First-principles data

DFT (r2SCAN) gives tetragonal SrZnSb2 (P4/nmm, tetragonal) a magnetic moment of 0.00 μB per formula unit.

r2SCAN+rVV10 predicts that orthorhombic (ClF4)(BF4) (Amm2, orthorhombic) has a magnetic moment of 0.00 μB/formula unit.

DFT (r2SCAN) predicts that rhombohedral Ag3AsSe3 (R3c, rhombohedral) has a net magnetic moment of 0.00 μB/formula unit.

DFT (PBE) gives tetragonal FeCoGa2 (P4/mmm, tetragonal) a magnetic moment of 0.35 μB/formula unit.

optB86b-vdW predicts that Sc2BI2 (R-3m) has a net magnetisation per formula unit of 0.00 μB.

DFT (r2SCAN) gives tetragonal V5Fe4P4 (I4/m, tetragonal) a net moment per formula unit of 11.80 μB.

DFT (r2SCAN) gives orthorhombic NbMnCoIr (Pmmm, orthorhombic) a total spin moment of 5.71 μB/formula unit.

DFT (r2SCAN) predicts that BaSrHgGe (P4/nmm) has a total spin moment of 0.00 μB/formula unit.

DFT (r2SCAN) predicts that trigonal CaTiSeO6 (P-31m, trigonal) (remark: another spin order may be lower) has a magnetic moment per formula unit of 0.54 μB.

r2SCAN+D4 predicts that cubic WIrGa (F-43m, cubic) has a M_tot of 0.00 μB per formula unit.

DFT (r2SCAN) gives Zr6C2N (C2/m) a magnetic moment of 0.00 μB per formula unit.

DFT (LDA) gives CrMn2Ni (Fm-3m) (remark: doubtful; another spin order may be lower) a total spin moment of 3.67 μB/formula unit.

DFT (r2SCAN) predicts that orthorhombic Co5Pt (Cmmm, orthorhombic) has a magnetic moment of 9.92 μB per formula unit.

r2SCAN+U gives orthorhombic CsUMoO6 (Imma, orthorhombic) a magnetic moment of 1.00 μB per formula unit.

DFT (r2SCAN) predicts that HgPo (Fm-3m) has a net magnetic moment of 0.00 μB per formula unit.

DFT (r2SCAN) predicts that orthorhombic Li3CuSiO4 (Fmm2, orthorhombic) has a total magnetic moment per formula unit of 0.00 μB.